Simulation summary

PaRu2Ga (space group P4/mmm, #123); r2SCAN; cell volume (Z = 1): 66.16 Å³
KAs(N3) (space group P-42m, #111); r2SCAN+rVV10; cell volume: 416.4 Å³; number of atoms in the cell: 20; volume per atom: 20.82 Å³
Ga4As3N (space group P-43m, #215); PBEsol; cell volume (8 atoms): 154.9 Å³
titanium monotelluride (space group I4_1md, #109); rev-vdW-DF2; cell volume: 168.1 Å³; number of formula units Z: 4
rock-salt scandium nitride (space group Fm-3m, #225); PBE; cell volume (Z = 4): 91.81 Å³
Cr3Ta8O24 (space group Pmm2, #25); r2SCAN+U; cell volume (Z = 1): 406.0 Å³
KNa2LaI6 (space group R3, #146); BLYP+D3(BJ); cell volume (hexagonal axes, 30 atoms): 1198 Å³
TiMoSi (space group Ima2, #46); r2SCAN+D3(BJ)+SOC; cell volume: 174.7 Å³; number of formula units Z: 4
PtAg2Cu3 (space group P2/m, #10); PBEsol; cell volume: 82.36 Å³; number of formula units Z: 1
In2AlAs2Sb (space group Cm, #8); r2SCAN; cell volume (12 atoms): 341.8 Å³; volume per atom: 28.48 Å³
Ba2SnTiO6 (space group P4/mmm); PBEsol; cell volume: 132.9 Å³; number of formula units Z: 1
HfTaSe4 (space group C2/m, #12); rev-vdW-DF2; cell volume: 277.4 Å³; number of formula units Z: 2; volume per atom: 23.12 Å³
Pb3GeO4 (space group Cm, #8); rev-vdW-DF2; cell volume (Z = 2): 287.9 Å³
TaHfWMo (space group P4mm, #99); PET-OMat-S (machine-learned potential); cell volume: 70.79 Å³; number of atoms in the cell: 4
Sr5Ta4O15 (space group P-3m1, #164); r2SCANh; cell volume (Z = 1): 318.5 Å³
ZnGaAlS4 (space group I-4); PBEsol; cell volume (14 atoms): 285.7 Å³